Simulation summary

Al5ScN5 (space group P3m1, No. 156)
functional: r²SCAN
total magnetic moment per formula unit: 0.00 μB

NaCsSiF6 (space group F-43m, No. 216)
functional: r²SCAN+rVV10
net magnetic moment: 0.00 μB/formula unit